First-principles data

According to HSE06+D3, PtSn3Se2S6 (space group P-3m1) has a cell volume V of 253.8 Å³ and a number of atoms in the cell of 12.
At the optB88-vdW level, rhombohedral MoSTe (space group R3m) shows a unit cell volume (hexagonal axes) of 199.3 Å³, a number of formula units Z of 3 and a volume per atom of 22.15 Å³.
According to GGA-PBE, rhombohedral NbKO3 (space group R3m) has a unit cell volume (hexagonal axes, 15 atoms) of 201.1 Å³ and a volume per atom of 13.40 Å³.
At the PET-OMat-S (machine-learned potential) level, triclinic BiAgS (space group P1) shows a unit-cell volume (6 atoms) of 167.7 Å³ and a volume per atom of 27.94 Å³.
At the LDA level, orthorhombic HgZn3STe3 (space group Pmm2) shows a conventional cell volume of 212.2 Å³ and a number of formula units Z of 1.
At the PET-OMat-S (machine-learned potential) level, orthorhombic ZnPdRuY2 (space group Imm2) shows a unit cell volume of 204.2 Å³ and a number of formula units Z of 2.
At the PET-OMAD-S (machine-learned potential) level, Lu3TeSe2H3 (space group R32) shows a unit cell volume (hexagonal axes, Z = 3) of 433.6 Å³.
According to r²SCAN, Tl4AgZn3F12 (space group Im-3m) has a unit cell volume (Z = 2) of 588.0 Å³ and a volume per atom of 14.70 Å³.